Sc6SbO12 in R-3 / r²SCAN (remark: the magnetic order is undecided) / net magnetic moment 1.00 μB/formula unit